Simulation summary

Within r2SCAN+rVV10, Tl3NbSe4 (space group Pmn21) is found to have a volume of the unit cell of 544.2 Å³ and a number of atoms in the cell of 16.
Within MACE-MPA-0 (machine-learned potential), Ta2Os (space group P-3m1) is found to have a cell volume of 50.20 Å³ and a number of formula units Z of 1.
Within MS-B86bl, CdGe2P4Pb (space group I-4) is found to have a conventional cell volume of 393.0 Å³ and a number of formula units Z of 2.
Within PET-OMat-S+D3(BJ) (machine-learned potential), cadmium(II) chloride (CdCl2) (space group R-3m) is found to have a unit cell volume (hexagonal axes) of 227.0 Å³ and a number of formula units Z of 3.
TiTaCo2Si2 (space group Amm2) was studied in r2SCAN+rVV10, where its cell volume equals 154.4 Å³ and its number of formula units Z equals 2.
Within r2SCAN+rVV10, Se12Te17 (space group P1) is found to have a volume of the conventional unit cell of 1010 Å³ and a number of formula units Z of 1.
FeNTi2 (space group P4/nmm) was studied in r2SCAN, where its volume of the conventional unit cell equals 95.04 Å³ and its number of formula units Z equals 2.
Within r2SCAN, C6CrNb2V3W2 (space group Pm) is found to have a volume of the conventional unit cell (Z = 1) of 148.9 Å³ and a volume per atom of 10.63 Å³.
CdCu2SSiTe3 (space group Pc) was studied in r2SCAN, where its unit cell volume equals 409.5 Å³, its number of formula units Z equals 2 and its volume per atom equals 25.59 Å³.
Within r2SCAN, Pd3Sr3Zn2 (space group Cmcm) is found to have a volume of the conventional unit cell of 758.1 Å³ and a number of formula units Z of 4.
Within r2SCAN, BeCrLa3S7 (space group P6_3) is found to have a volume of the conventional unit cell (Z = 2) of 536.9 Å³.
MoS4Ti (space group P-6m2) was studied in PBE+D3(BJ), where its unit cell volume equals 106.4 Å³, its number of atoms in the cell equals 6 and its volume per atom equals 17.73 Å³.
Within r2SCAN, Cs2F3O3Tc (space group R3m) is found to have a unit-cell volume (hexagonal axes) of 563.2 Å³ and a number of atoms in the cell of 27.
S6TiVZr (space group Cm) was studied in rVV10, where its unit-cell volume equals 364.5 Å³ and its number of atoms in the cell equals 18.
LaRhP (space group I41md) was studied in optB88-vdW, where its volume of the conventional unit cell (12 atoms) equals 248.8 Å³ and its volume per atom equals 20.73 Å³.
Within LDA, V7Ir (space group Im-3m) is found to have a unit cell volume of 203.3 Å³ and a number of formula units Z of 2.